[DFT (r2SCAN)] Au2CdSiSe4 [I-42m, no. 121] (remark: without LO-TO splitting): highest zone-center phonon frequency = 384 cm-1
[DFT (r2SCAN)] HfRh2P2 [P-3m1, no. 164]: volume = 15 Å³/atom
[DFT (r2SCAN)] LuCuSn [P63mc]: density of states within about 0.2 eV of the Fermi level = 0.129 states/eV per atom, Drude plasma energy (mean over directions) = 2.356 eV, Drude plasma energy (in the basal plane) = 2.654 eV, Drude plasma energy (along c) = 1.602 eV, resistivity times mean free path, ρλ (mean over directions) = 57.47 10⁻¹⁶ Ω m², resistivity times mean free path, ρλ (in the basal plane) = 46.58 10⁻¹⁶ Ω m²
[r²SCAN with HSE06 band edges] Mg2ZnS3 [Cc, no. 9], aluminum dopant on a zinc site (Al_Zn), in the growth regime where the defect forms most readily (remark: further charges may be stable): formation energy with Fermi level at valence band top (charge +1) = -2.56 eV, formation energy with Fermi level at valence band top (charge -1) = 5.40 eV
[DD-RSH-CAM] Y3AlO6 [Cmc21], Mg on Al's site (remark: further charges may be stable): transition level above valence band (0/-1) = 1.92 eV, transition level below conduction band (0/-1) = 5.60 eV
[DFT (r2SCAN)] Zr10CrSb4As [I422, no. 97]: shear modulus = 60.0 GPa, Young's modulus = 154 GPa, Poisson ratio = 0.28, density = 7.43 g/cm³, hydrostatic bulk modulus = 116 GPa, universal anisotropy index = 0.36
[CHGNet 0.3.0+D3(BJ) (machine-learned potential)] In3AlS6 [Cm, no. 8], under +1.2% shear between [100] and [010] (remark: doubtful: the cells may differ in a second way, such as a distortion that only some of them made, so their differences needn't come from the stated change): lowest optical phonon at the zone centre (negative if imaginary) = 19.52 cm⁻¹
[hybrid DFT (HSE06)] LiSrBi [Pnma]: lattice thermal conductivity along a at 300 K by the Boltzmann equation in HSE06 = 2.44 W/(m K), lattice thermal conductivity along b at 300 K by the Boltzmann equation in HSE06 = 2.88 W/(m K), lattice thermal conductivity along c at 300 K by the Boltzmann equation in HSE06 = 1.77 W/(m K), free path beyond which half of the heat is carried at 300 K by the Boltzmann equation in HSE06 = 23.2 nm, mean lattice thermal conductivity with one isotope of each element at 300 K by the Boltzmann equation in HSE06 = 2.37 W/(m K), share of the heat-carrying phonons' scattering that is by four-phonon collisions at 300 K by the Boltzmann equation in HSE06 = 18.0 %
[DFT (r2SCAN)] MgPd/α-Ga2O3(0001) Schottky junction: interface energy = -0.25 J/m²
[HSE06+D3(BJ)] NbI5 [P-1], at 8 GPa: calculated smallest direct gap = 0.741 eV, hole mass (harmonic mean over directions) = 0.306 m_e
[DFT (r2SCAN)] Y3Mg3RhCu2 [P-62m, no. 189]: formation energy = -0.3 eV/atom
[DFT (r2SCAN)] ZrTc2 [P63/mmc]: absorption of a small sphere in water (400 to 700 nm) = 9.5 μm²/μm³, absorption of a small sphere in water (700 to 1350 nm) = 2.7 μm²/μm³
[r²SCAN+rVV10 and r²SCAN] CaHPO4·2H2O [Cc, no. 9]: strongest infrared line = 3004 cm-1, strongest infrared line's intensity = 1419 km/mol, total infrared intensity = 12213 km/mol, highest polar longitudinal frequency = 3637 cm-1
[a calculation of effective masses (r²SCAN on HSE06's structure, without spin-orbit coupling)] Ba7Mo4O19 [C2/m, no. 12]: density-of-states mass of the electrons = 3.45 mₑ, density-of-states mass of the holes = 12.46 mₑ, mean hole mass = 10.35 mₑ, electrons' least distance to the next band, among the states near their edge = 0.02 eV, electron mass in the lightest direction = 0.74 mₑ, electron mass in the heaviest direction = 25.57 mₑ
[r²SCAN+rVV10] C8H12S2 [Cmce, no. 64]: distance to the next valence band = 0.40 eV
[DFT (r2SCAN)] La2AgCuO2S2 [P-4m2, no. 115]: field gradient Vzz (Cu) = -0.013 ×10²¹ V/m², field gradient's asymmetry (Cu) = 0.00, quadrupole coupling size (Cu) = 0.070 MHz, highest NQR line (Cu) = 0.035 MHz, field gradient Vzz (S) = 1.38 ×10²¹ V/m², field gradient's asymmetry (S) = 0.58